When AuSiP [R3m] is calculated with DFT (r2SCAN), the conventional cell volume (hexagonal axes) is 182.9 Å³ and the number of atoms in the cell is 9. We ran DFT (r2SCAN) on A15 Mo3Os and found that its volume of the conventional unit cell is 122.7 Å³, its number of atoms in the cell is 8 and its volume per atom is 15.33 Å³. We ran r²SCAN+rVV10 on InSbTe4 [P2/m] and found that its unit cell volume (6 atoms) is 186.2 Å³. When Sr2Rh12Ge7 [P-6] is calculated with DFT (r2SCAN), the unit cell volume (Z = 1) is 335.4 Å³ and the volume per atom is 15.97 Å³.